Formula  Symmetry  Case  Method  Remark  Result
Ag3 As2 K2 Rb1  R-3m  -  r²SCAN+rVV10  -  maximum directional lattice thermal conductivity at room temperature from the Boltzmann transport equation with r2SCAN 1.22 W/m·K
I1 Li3 Ni3 O8  R-3m  -  hybrid DFT (HSE06)  -  highest Ni on-site moment magnitude within atom-centered spheres 1.70 Bohr magnetons; highest O on-site moment magnitude within atom-centered spheres 0.14 Bohr magnetons
KBOC  R3m  conduction-band electrons  r²SCAN+SOC  -  Seebeck coefficient S at T = 900 K and doping concentration 1e+18 cm⁻³ -558 μV K⁻¹; Seebeck coefficient S at T = 900 K and doping concentration 1e+19 cm⁻³ -361 μV K⁻¹; Seebeck coefficient S at T = 900 K and doping concentration 1e+20 cm⁻³ -176 μV K⁻¹
vanadium(V) fluoride  Pnma  -  r²SCAN+rVV10  -  E_above_hull 0.0 meV/atom; cohesive energy 4.51 eV atom⁻¹; D_calc 3.12 g cm⁻³
AlVO4  P-1  -  DFT (r2SCAN)  -  calculated minimum direct energy gap 3.52 eV
Ca3 Cu2 Sb4 Zn2  P-3m1  -  DFT (r2SCAN)  -  bandgap calculated with spin–orbit coupling (SOC) 0.00 eV
FrLiMgTe2  I-4m2  (100) surface, 6.9 Å film  hybrid DFT (HSE06)  doubtful: the cells may differ in a second way, such as a distortion that only some of them made, so their differences needn't come from the stated change  surface electron affinity 2.78 eV
Al8 Au1 Rh2  C2/m  -  DFT (r2SCAN)  -  main component Vzz of the EFG tensor at Rh -1.41 ×10²¹ V/m²; EFG asymmetry parameter η at the Rh site 0.87
Ir1 Si1 Zr2  P2_1/m  -  DFT (r2SCAN)  -  Bader partial charge averaged over Zr sites 1.63 e; Bader partial charge averaged over Ir sites -2.27 e; Bader partial charge averaged over Si sites -0.98 e
indium gallium zinc oxide  P2/m  complex formed by a lithium-on-zinc substitution and a nitrogen-on-oxygen substitution, chemically ordered alloy  PBE0  Li_Zn–N_O(+4) has rearranged away from the named sites; Li_Zn–N_O(+4) may not be converged; N_O(+4) may not be converged  binding energy Eb (Li_Zn^0 + N_O^4+ ⇌ (Li_Zn-N_O)^4+, positive = bound) 1.00 eV
Fe1 Pt1 Rh1 W1  I-4m2  -  DFT (r2SCAN)  -  volume-normalised absorption cross-section of a small spherical particle in water over 400–700 nm 7.7 μm²/μm³; volume-normalised absorption cross-section of a small spherical particle in water over 700–1350 nm 3.5 μm²/μm³
Ge1 Sc4 Te3  Cmmm  -  r²SCAN, intrinsic part, bands filled at 300 K  -  r2SCAN spin Hall conductivity with spin polarization parallel to the spin current 13 ħ/e S/cm; intrinsic spin Hall conductivity calculated with r²SCAN -18 ħ/e S/cm